Computed values

r2SCAN meta-GGA gives AlRu₇ in Fm-3m a cell volume of 436.5 Å³, a number of atoms in the cell of 32 and a volume per atom of 13.64 Å³.
DFT (PBEsol) gives CuBaPS₄ in I-4 a cell volume of 355.3 Å³, a number of formula units Z of 2 and a volume per atom of 25.38 Å³.
r2SCAN meta-GGA gives ZnCN₂ in R-3m a cell volume (hexagonal axes) of 127.5 Å³, a number of atoms in the cell of 12 and a volume per atom of 10.63 Å³.
DFT (PBE) gives CdTl₂GeTe₄ in I-42m a cell volume (16 atoms) of 535.8 Å³.
DFT (PBEsol) gives Co₆Ti₅Sc in Immm a cell volume of 312.1 Å³ and a number of formula units Z of 2.
DFT (PBEsol) gives Hf2Ti3NbN6 in P-6m2 a cell volume of 122.5 Å³ and a number of formula units Z of 1.
r2SCAN meta-GGA predicts that BeCaO₂ in I-42d has a cell volume of 161.6 Å³ and a number of formula units Z of 4.
HSE06 hybrid DFT gives Zn₃CdTeSe₃ in Pm a cell volume (8 atoms) of 207.5 Å³.
DFT (PBE) gives fcc Pt a cell volume of 62.45 Å³ and a number of atoms in the cell of 4.
r²SCAN+rVV10 predicts that AlMnLa₃Se₇ in P6₃ has a cell volume (24 atoms) of 614.6 Å³.
r²SCAN+rVV10 gives Zn₅Pd₅Sb in P3m1 a cell volume of 167.8 Å³ and a number of formula units Z of 1.
HSE06 hybrid DFT predicts that NbSi₄C₅ in P3m1 has a cell volume (Z = 1) of 110.7 Å³.
DFT (PBE) gives In₃AlP₃Bi in Amm2 a cell volume (Z = 2) of 386.7 Å³ and a volume per atom of 24.17 Å³.
PET-OMat-S (machine-learned potential) predicts that Ag₄Ni₃Ir in R3m has a cell volume (hexagonal axes, 24 atoms) of 352.6 Å³.
r²SCAN+rVV10 predicts that BiHgAs in P3m1 has a cell volume (3 atoms) of 82.17 Å³.
PET-OMAD-S (machine-learned potential) gives Mo₂VNb in Fm-3m a cell volume of 242.9 Å³ and a number of formula units Z of 4.